Simulation summary

Calculations on CsCoF3 (P63/mmc) with r²SCAN yield a unit-cell volume of 179.6 Å³ and a number of atoms in the cell of 10.
With PBEsol, we obtain for tetragonal strontium tungsten oxide a unit-cell volume (Z = 4) of 347.8 Å³ and a volume per atom of 14.49 Å³.
Calculations on CdZn4S4Te (R3m) with PET-OMAD-S+D3(BJ) (machine-learned potential) yield a unit-cell volume (hexagonal axes, 30 atoms) of 638.3 Å³.
Calculations on intermetallic Zr$_3$Rh$_2$In$_3$ (P-62m) with r²SCAN yield a unit-cell volume (Z = 1) of 160.2 Å³.
With r2SCAN+U, we obtain for NiMn2O6 (Pnnm) a unit-cell volume of 161.8 Å³ and a number of atoms in the cell of 18.
With r2SCAN+rVV10, we obtain for Sn$_2$(BF$_4$)F$_3$ (Ccc2) a unit-cell volume (40 atoms) of 586.8 Å³.
Calculations on barium silicofluoride (Fm-3m) with PBEsol+D3 yield a unit-cell volume (Z = 4) of 620.3 Å³ and a volume per atom of 19.38 Å³.
With PBEsol, we obtain for brownmillerite barium indium oxide a unit-cell volume of 604.8 Å³ and a number of atoms in the cell of 36.
With PBEsol, we obtain for Ga$_2$AlN$_2$Sb (Cm) a unit-cell volume of 180.5 Å³, a number of atoms in the cell of 12 and a volume per atom of 15.04 Å³.
Calculations on the tantalum tungsten molybdenum silicide TaW$_2$MoSi$_8$ (Pmmm) with r2SCAN+D3(BJ) yield a unit-cell volume (Z = 1) of 161.4 Å³.
Calculations on anatase hafnium dioxide with PBEsol yield a unit-cell volume (Z = 4) of 168.0 Å³.
With MACE-MPA-0 (machine-learned potential), we obtain for intermetallic NpPd$_3$ (P6$_3$/mmc) a unit-cell volume (Z = 4) of 285.8 Å³.
With PET-MAD-S 1.6 (machine-learned potential), we obtain for TiNbCSi (Pmm2) a unit-cell volume of 111.4 Å³, a number of formula units Z of 2 and a volume per atom of 13.92 Å³.
Calculations on intermetallic La$_3$Mg$_4$Sc (P4/mmm) with r²SCAN yield a unit-cell volume (Z = 1) of 234.2 Å³.
Calculations on magnesium dibromide (R-3m) with PBE+D3(BJ) yield a unit-cell volume (hexagonal axes) of 238.2 Å³ and a number of atoms in the cell of 9.
Calculations on intermetallic PtTi$_4$Al$_5$ (P4/m) with EAM (force field) (remark: doubtful: it relaxed to a cell whose proportions differ from the given one's by over 8%) yield a unit-cell volume of 172.3 Å³, a number of atoms in the cell of 10 and a volume per atom of 17.23 Å³.
With PBE, we obtain for MgCuO₂ (P-6m2) a unit-cell volume (Z = 1) of 44.81 Å³.
With PET-OMat-S+D3(BJ) (machine-learned potential), we obtain for tristrontium diphosphide (P-3m1) a unit-cell volume (Z = 1) of 148.7 Å³.
With PBEsol, we obtain for HfIr2Zn (P4/mmm) a unit-cell volume (Z = 1) of 60.37 Å³ and a volume per atom of 15.09 Å³.
Calculations on yttrium monochloride (R-3m) with LDA yield a unit-cell volume (hexagonal axes, Z = 6) of 309.0 Å³.
Calculations on muriate of potash with PBEsol+D3(BJ) yield a unit-cell volume of 229.1 Å³ and a number of atoms in the cell of 8.
Calculations on La5NS4 (R-3m) with r²SCAN yield a unit-cell volume (hexagonal axes, 30 atoms) of 719.4 Å³.
Calculations on intermetallic La$_3$Pt$_4$Al$_4$ (Immm) with r²SCAN yield a unit-cell volume of 451.4 Å³, a number of atoms in the cell of 22 and a volume per atom of 20.52 Å³.
With PBEsol, we obtain for chalcopyrite CuBSe$_2$ (I-42d) a unit-cell volume (Z = 4) of 264.6 Å³.
Calculations on Ga$_2$TeS$_4$ (C2/m) with HSE06+D3(BJ) yield a unit-cell volume of 310.1 Å³ and a number of formula units Z of 2.
Calculations on BaPb3O4 (Pm) with rev-vdW-DF2 yield a unit-cell volume (Z = 1) of 156.1 Å³.
Calculations on AlTi15O32 (I-4m2) with r2SCAN+U yield a unit-cell volume (96 atoms) of 1092 Å³ and a volume per atom of 11.38 Å³.
With r²SCAN, we obtain for the hafnium niobium nitride HfNb$_4$N (I4/mmm) a unit-cell volume (12 atoms) of 195.7 Å³.
Calculations on the potassium plutonium fluoride KPu$_2$F$_8$ (C2/m) with r²SCAN yield a unit-cell volume (22 atoms) of 331.8 Å³ and a volume per atom of 15.08 Å³.
Calculations on the cesium silver scandium chloride Cs$_2$AgScCl$_6$ (P4/mmm) with PBEsol yield a unit-cell volume (10 atoms) of 283.8 Å³.
With HSE06, we obtain for the rubidium lithium mercury telluride RbLiHgTe$_2$ (I-4m2) a unit-cell volume of 327.0 Å³ and a number of atoms in the cell of 10.
With PBEsol, we obtain for intermetallic W$_2$Co$_5$Mo (Cmmm) a unit-cell volume of 192.3 Å³, a number of formula units Z of 2 and a volume per atom of 12.02 Å³.